First-principles data

Q: What does HSE give for Hf2CrN3 [I4/mmm] (remark: another spin order may be lower)?
A: The total magnetic moment is 3.02 μB per formula unit.

Task: estimate the r²SCAN result for MoTi₃C₃ [Cmcm, orthorhombic].
Answer: total magnetic moment 0.00 μB per formula unit